Task: estimate the r2SCAN+D3(BJ)-ATM result for Ta4VMo (I4/mmm).
Answer: cell volume 400.9 Å³, number of atoms in the cell 24 and volume per atom 16.71 Å³

Q: What does r2SCAN give for AuInAg2 (P4/mmm)?
A: The cell volume V is 75.02 Å³ and the number of formula units Z is 1.

Q: What does PET-OMAD-S (machine-learned potential) give for GaP?
A: The conventional cell volume is 160.9 Å³, the number of formula units Z is 4 and the volume per atom is 20.11 Å³.

Q: What does mBEEF give for KAcFeH6 (P3m1) (remark: doubtful: it relaxed to a cell whose proportions differ from the given one's by over 8%)?
A: The unit-cell volume (9 atoms) is 116.6 Å³.

Q: What does MACE-MPA-0 (machine-learned potential) give for RbK5As2 (P3m1)?
A: The cell volume is 309.8 Å³ and the number of formula units Z is 1.

Q: What does r2SCAN give for Ti4Fe2Ga5 (P2/m)?
A: The cell volume V is 166.1 Å³, the number of atoms in the cell is 11 and the volume per atom is 15.10 Å³.

Q: What does r2SCAN+U give for BaSrNiWO6 (P4/nmm)?
A: The unit-cell volume is 255.2 Å³ and the number of atoms in the cell is 20.

Task: estimate the PBEsol result for Nb2V3Ru3 (Cmmm).
Answer: unit-cell volume 227.4 Å³ and number of atoms in the cell 16

Q: What does PET-OMat-S (machine-learned potential) give for MgAu3 (P63/mmc)?
A: The unit cell volume is 142.1 Å³ and the number of atoms in the cell is 8.

Task: estimate the optB86b-vdW result for D023 ZrAl3 (I4/mmm).
Answer: unit cell volume (Z = 4) 277.0 Å³

Q: What does r2SCAN+D3(BJ)+SOC give for ZrCuGe2 (P4/nmm)?
A: The volume of the unit cell (8 atoms) is 129.6 Å³.

Task: estimate the r2SCAN result for Ca5Bi6NiO12Cl6 (Amm2).
Answer: volume of the conventional unit cell (Z = 2) 1109 Å³

Task: estimate the r2SCAN result for Hf6IrSn (R-3).
Answer: unit cell volume (hexagonal axes) 500.9 Å³ and number of formula units Z 3

Task: estimate the PBEsol result for CaPtSn (P4/nmm).
Answer: volume of the conventional unit cell 142.5 Å³ and number of formula units Z 2

Task: estimate the r2SCAN result for Fe2CoIr6 (P-31m).
Answer: unit-cell volume 121.5 Å³ and number of formula units Z 1

Task: estimate the rev-vdW-DF2 result for IBrCl2 (P-1).
Answer: unit cell volume 253.3 Å³ and number of formula units Z 2

Q: What does PBEsol give for NbO2 (I41/a)?
A: The unit cell volume (48 atoms) is 552.1 Å³ and the volume per atom is 11.50 Å³.

Q: What does PET-MAD-S 1.6 (machine-learned potential) give for Ga2SeSTe (Cc)?
A: The cell volume V (20 atoms) is 548.2 Å³.

Task: estimate the r2SCAN result for HfCuAl (Amm2).
Answer: unit cell volume (Z = 8) 379.9 Å³

Q: What does r2SCAN give for YAl2 (P6/mmm)?
A: The unit-cell volume is 63.06 Å³, the number of atoms in the cell is 3 and the volume per atom is 21.02 Å³.

Q: What does LDA give for SnCdSeTe (Pm)?
A: The unit cell volume (Z = 2) is 211.8 Å³ and the volume per atom is 26.47 Å³.

Task: estimate the r2SCAN result for SrPd2Sn3 (C2/m).
Answer: cell volume V (36 atoms) 847.1 Å³ and volume per atom 23.53 Å³

Task: estimate the MACE-MPA-0 (machine-learned potential) result for Sn2HgZnS4 (R3m).
Answer: volume of the unit cell (hexagonal axes) 681.6 Å³ and number of atoms in the cell 24

Task: estimate the r2SCAN result for V2MoFe (P4/mmm).
Answer: unit-cell volume 54.16 Å³ and number of atoms in the cell 4